Simulation summary

According to r²SCAN+U, schafarzikite (FeO4Sb2) has a net magnetic moment of 0.00 μB per atom.

According to phonons at Γ and the response to a field (r²SCAN+rVV10), BaCa3Se4 (space group R-3m, #166) (temperature: 300, bands: hse06, carriers: holes, doping: 19) has a static permittivity, as AMSET was given it of 11.4 and a polar phonon's effective energy of 29 meV.

According to PBEsol + SOC, Ru4Sn6Y (space group I-42m, #121) has a resistivity at 300 K (a) of 240 μΩ cm and a resistivity at 300 K (c) of 220 μΩ cm.

According to r²SCAN, Cu3RhTi8 (space group P4/mmm, #123) has an elastic constant (C11) of 242 GPa, an elastic constant (C12) of 80.5 GPa, an elastic constant (C13) of 116 GPa, an elastic constant (C33) of 176 GPa, an elastic constant (C44) of 90.7 GPa and an elastic constant (C66) of 55.0 GPa.

At the r²SCAN with HSE06 band edges level, a H interstitial defect in ternary skutterudite Ge3Rh2Se3 (space group R-3, #148) shows a transition level above valence band (+1/-1) of 0.18 eV and a transition level below conduction band (+1/-1) of 0.79 eV.

At the optB86b-vdW level, half-Heusler GePtTi ((110)-plane biaxial strain: +3%) shows a calculated smallest direct gap of 1.314 eV.

According to r²SCAN shifted to the HSE06 gap, FKO3Se (space group P-3m1, #164) has a refractive index at long wavelengths of 1.48, an electronic permittivity of 2.18, a refractive index at 589 nm of 1.49, a birefringence at long wavelengths of 0.075, a birefringence at 589 nm of 0.080 and a Abbe number of 54.

According to a dielectric-dependent hybrid + SOC, BaSnO3/Pb0.5Sr0.5TiO3, pseudomorphic on NdScO3(001) has a hole barrier from the first layer into the second of -1.531 eV, a calculated first layer's gap of 3.632 eV and a calculated second layer's gap of 2.633 eV.

At the r²SCAN level, In6SrY5 (space group Immm, #71) shows a nearest neighbours (Y–In) of 3.21 Å and a nearest neighbours (Sr–In) of 3.37 Å.

According to r²SCAN, GePd2Sb (space group Pmc2_1, #26) has a quadrupole coupling size (Sb) of 124 MHz and a highest NQR line (Sb) of 34.4 MHz.

At the r²SCAN level, a (110) slab of cation-ordered rock-salt Li3NbO4 (Li2O2 termination above Li2Nb, from the bulk band edges) shows a surface ionization energy of 6.52 eV.

At the r²SCAN level, a (110) slab of RuTi3 (space group Fm-3m, #225) (slab thickness = 8.8 Å) shows a density of states within about 0.2 eV of the Fermi level of 0.781 states/eV per atom, a spin polarisation near the Fermi level of 15.02 % and a largest spin moment on one atom of 1.297 μB.